RhAgP2O8 (C2/m), +3% (001) biaxial strain, out-of-plane dimension fixed by PBEsol+DMFT → coefficient of the T-linear term in the electronic heat capacity 3.07 mJ/(mol K²)
LaCu2In (Fm-3m) by DFT (r2SCAN) → vibrational entropy S_vib at T = 50 K 35.6 J/(mol K), vibrational entropy S_vib at T = 100 K 85.2 J/(mol K), vibrational entropy S_vib at T = 200 K 148.0 J/(mol K), vibrational entropy S_vib at T = 298 K 186.4 J/(mol K), vibrational entropy S_vib at T = 600 K 255.6 J/(mol K), vibrational entropy S_vib at T = 1000 K 306.4 J/(mol K)
iron monoaluminide (FeAl) (Imma), under 4 GPa by PBEsol+DMFT (remark: doubtful: the cells may differ in a second way, such as a distortion that only some of them made, so their differences needn't come from the stated change) → coefficient of the T-linear term in the electronic heat capacity 17.632 mJ/(mol K²)
Zr2N (P4_2/mnm) by PET-OMAD-S (machine-learned potential) → lowest ω_opt(Γ) (< 0 if imaginary) 42.18 cm⁻¹, αV/3 (300 K) 5.614 ×10⁻⁶ K⁻¹, average Grüneisen parameter at room temperature 1.284, isobaric heat capacity Cp at room temperature 62.91 J/(mol K), S_298.15 69.60 J/(mol K)
TaRh2Pt3 (Fddd) by DFT (r2SCAN) → energy above hull (E_hull) 67 meV atom⁻¹, atomization energy per atom 6.46 eV/atom, N(EF) 0.84 per eV per atom, bare linear specific-heat coefficient γb 11.94 mJ/(mol K²), density 17.92 g/cc, ΔEf with SOC -0.477 eV/atom
DyPdGa2 (Cmcm) by DFT (r2SCAN) → energy above hull (E_hull) 0.0 meV atom⁻¹, N(EF) 0.38 per eV per atom, bare linear specific-heat coefficient γb 3.60 mJ/(mol K²), density 9.32 g/cc
melt-quenched amorphous La0.46Hf0.36Si0.18O1.77 by r²SCAN+rVV10 (remark: a learned potential made the glass) → phonon entropy at room temperature 2.63 k_B per atom, E_ZPE 66.6 meV atom⁻¹
zircon-type yttrium arsenate (YAsO4) (I4_1/amd) by r²SCAN, quasi-harmonic to first order, at constant pressure, with the electrons' part, if any → heat capacity at constant pressure at room temperature (r2SCAN) 110.4 J/(mol K) [expt.: heat capacity = 120.75 J/(mol K) (single crystal, 298.15 K)]
melt-quenched amorphous Si0.51Ta0.31Hf0.18O2.155 by r²SCAN+rVV10 (remark: a learned potential made the glass) → phonon entropy at room temperature 2.14 k_B per atom, E_ZPE 86.8 meV atom⁻¹
Cu4ScSe4 (I-42m) by DFT (r2SCAN) → energy above hull (E_hull) 85 meV atom⁻¹, atomization energy per atom 3.90 eV/atom, N(EF) 0.54 per eV per atom, bare linear specific-heat coefficient γb 11.52 mJ/(mol K²), density 5.58 g/cc
Ba2AuO4 (I4/mmm) by DFT (r2SCAN) → energy above hull (E_hull) 60 meV atom⁻¹, atomization energy per atom 4.52 eV/atom, N(EF) 0.08 per eV per atom, bare linear specific-heat coefficient γb 1.33 mJ/(mol K²), density 7.76 g/cc, ΔEf with SOC -1.851 eV/atom
melt-quenched amorphous As28Ge36S10Te26 by r²SCAN+rVV10 (remark: a learned potential made the glass) → phonon entropy at room temperature 4.81 k_B per atom, E_ZPE 27.0 meV atom⁻¹